r2SCAN+U run on MgNiF5 (C2/c) finished: net magnetic moment = 0.00 μB per formula unit